Computed values

KNp(SO₄)₂ (P-1) was studied in r²SCAN, where its hole mass 6° off [101] equals 45 m_0.
Ba2PtAg (P21/m) was studied in r²SCAN, where its density of states at the Fermi energy including spin-orbit interaction equals 0.57 per eV per atom.
Within r2SCAN+rVV10 shifted to the HSE06 gap, BaSr2I6 (C2/m) is found to have an index of refraction at 589 nm along a principal axis tilted 42° from a of 1.90, a real part of the refractive index for E ∥ b at 589 nm of 1.93 and a refractive index at 589 nm at 46° to the c axis of 1.93.
NiRuSbO₆ (P-31c) was studied in r²SCAN, where its mean atomic spin moment of nickel including its induced spin density equals 1.9 μ_B and its mean atomic spin moment of ruthenium including its induced spin density equals 2.78 μ_B.